Simulation summary

1. NiInGa4 (space group No. 11): r2SCAN meta-GGA imaginary dielectric function ε_2 (interband only) at 3 eV 18, imaginary dielectric function ε_2 (interband only) at 5 eV 4.5
2. Cu2AuZn3 (space group No. 65): r2SCAN meta-GGA imaginary dielectric function ε_2 (interband only) at 3 eV 9.2, imaginary dielectric function ε_2 (interband only) at 5 eV 4.9
3. Hg2SiF5 (space group No. 8): r2SCAN+rVV10 imaginary dielectric function ε_2 (interband only) at 3 eV 0.04, imaginary dielectric function ε_2 (interband only) at 5 eV 0.49
4. Cu3CoO6 (space group No. 65): r2SCAN+U imaginary dielectric function ε_2 (interband only) at 3 eV 8.7, imaginary dielectric function ε_2 (interband only) at 5 eV 2.9